Calculated properties

monoclinic PdSeO₄ (C2/c, #15), F-on-O substitution (F(O)), site 8f at 0.18 0.08 0.78 by r2SCAN with HSE06 band edges (remark: further charges may be stable) => emission linewidth at 300 K for electron capture by the 0 charge state 0.35 eV
orthorhombic C₅H₄N₄S (Ibam, #72) by r2SCAN+rVV10 => E_hull 192 meV atom⁻¹, cohesive energy Ec 4.99 eV/atom, mass per unit volume 1.67 g/cm^3